DFT (r2SCAN) predicts that Zr4C2BiSb [P-6m2] has an energy above the convex hull of 26 meV atom⁻¹, a cohesive energy of 6.19 eV per atom, a DOS(EF) of 0.47 per eV per atom, a band-structure Sommerfeld coefficient γ_band of 8.96 mJ/(mol K²), a density of 8.11 g/cm^3 and a ΔEf with SOC of -0.826 eV per atom.

DFT (r2SCAN) predicts that orthorhombic Nb12Ga3Sn [Pmmm] has an energy above the convex hull of 40 meV atom⁻¹, a cohesive energy of 5.79 eV per atom, a DOS(EF) of 1.34 per eV per atom, a band-structure Sommerfeld coefficient γ_band of 50.7 mJ/(mol K²), a density of 8.52 g/cm^3 and a ΔEf with SOC of -0.228 eV per atom.

DFT (r2SCAN) gives Sc6Zn5Al [Cmmm] an energy above the convex hull of 1 meV atom⁻¹, a cohesive energy of 3.35 eV per atom, a DOS(EF) of 0.74 per eV per atom, a band-structure Sommerfeld coefficient γ_band of 21.0 mJ/(mol K²) and a density of 4.63 g/cm^3.

DFT (r2SCAN) gives monoclinic Sr2Ca7Mg2 [C2/m] an energy above the convex hull of 91 meV atom⁻¹, a cohesive energy of 1.91 eV per atom, a DOS(EF) of 1.10 per eV per atom, a band-structure Sommerfeld coefficient γ_band of 28.5 mJ/(mol K²) and a density of 1.83 g/cm^3.

DFT (r2SCAN) gives orthorhombic BaHfCuAs3 [Cmcm] an energy above the convex hull of 20 meV atom⁻¹, a cohesive energy of 4.36 eV per atom, a DOS(EF) of 0.17 per eV per atom, a band-structure Sommerfeld coefficient γ_band of 2.46 mJ/(mol K²), a density of 6.95 g/cm^3 and a ΔEf with SOC of -0.877 eV per atom.

DFT (r2SCAN) gives hexagonal BaCo2Ga3Al6 [P6/mmm] an energy above the convex hull of 65 meV atom⁻¹, a cohesive energy of 3.84 eV per atom, a DOS(EF) of 0.14 per eV per atom, a band-structure Sommerfeld coefficient γ_band of 4.0 mJ/(mol K²) and a density of 4.90 g/cm^3.

DFT (r2SCAN) gives ZrCuAs2 [P4/nmm] an energy above the convex hull of 44 meV atom⁻¹, a cohesive energy of 4.51 eV per atom, a DOS(EF) of 0.44 per eV per atom, a band-structure Sommerfeld coefficient γ_band of 4.12 mJ/(mol K²) and a density of 7.46 g/cm^3.

DFT (r2SCAN) gives trigonal SrMgRh2Ga2 [P-3m1] an energy above the convex hull of 1 meV atom⁻¹, a cohesive energy of 4.01 eV per atom, a DOS(EF) of 0.35 per eV per atom, a band-structure Sommerfeld coefficient γ_band of 4.98 mJ/(mol K²) and a density of 6.43 g/cm^3.